1. Ag4Cd2Si2SeSTe6 (P1): DFT-HSE06 unit-cell volume 475.2 Å³, number of formula units Z 1